Computed values

Rh6AuIn5 (space group Cmmm)
functional: r2SCAN
density of states at the Fermi energy: 0.19 per eV per atom

FeNiPd₁₄ (space group Amm2)
functional: r2SCAN
density of states at the Fermi energy: 0.97 per eV per atom

Co₅Si (space group P4/mmm)
functional: r2SCAN
density of states at the Fermi energy: 0.60 per eV per atom

Hf₄GeC₂As (space group P6̄m2)
functional: r2SCAN
density of states at the Fermi energy: 0.30 per eV per atom

TlTe₂O₆ (space group Fd3̄m)
functional: r2SCAN
density of states at the Fermi energy: 0.034 per eV per atom

NbCo2Ir (space group Cmcm)
functional: r2SCAN
density of states at the Fermi energy: 0.51 per eV per atom

Mn2RhAu6 (space group C2/m)
functional: r2SCAN
density of states at the Fermi energy: 0.29 per eV per atom

Mn₂GaAl (space group Pmmm)
functional: r2SCAN
density of states at the Fermi energy: 0.33 per eV per atom